First-principles data

At the r²SCAN+rVV10 level, trigonal EuRe2O8 in P-3m1, no. 164 shows a net moment of 0.64 μB per atom. According to r²SCAN+U, YCoB2O6 in P-1 has a net moment of 0.00 μB per atom. At the r²SCANh level, monoclinic Li2PoS3 in C2/c, no. 15 shows a net moment of 0.00 μB per atom. According to r²SCAN+rVV10, tetragonal SiSb4 in I41/a, no. 88 has a net moment of 0.00 μB per atom. According to r2SCAN, cubic FeCo7 in Im-3m, no. 229 has a net moment of 2.04 μB per atom. At the r²SCAN+U+rVV10 level, RbZnTiCl6 in C2 shows a net moment of 0.00 μB per atom. At the r2SCAN level, VCu in Cmme shows a net moment of 0.00 μB per atom. At the r²SCAN+rVV10 level, orthorhombic Sr3Ca6Sn2GeS12 in Pmm2, no. 25 shows a net moment of 0.00 μB per atom.